{"formula": "scheelite-type CaZnF4", "xc": "PET-MAD, by thermodynamic integration", "uMLIP-predicted melting point [K]": 997, "heat of fusion by a universal potential [kJ/mol]": 54.6, "ΔV_fus/V from a universal MLIP [%]": 3.6, "experiment": "melting point 1069 K"}
{"formula": "Hf3Nb2Ga4", "sg": "P63/mcm", "xc": "PET-MAD, by thermodynamic integration", "uMLIP-predicted melting point [K]": 1811, "heat of fusion by a universal potential [kJ/mol]": 260.1, "ΔV_fus/V from a universal MLIP [%]": 5.5}
{"formula": "CePtSi", "sg": "P-6m2", "xc": "PET-OMat, by thermodynamic integration", "uMLIP-predicted melting point [K]": 1775, "heat of fusion by a universal potential [kJ/mol]": 111.0, "ΔV_fus/V from a universal MLIP [%]": 11.9}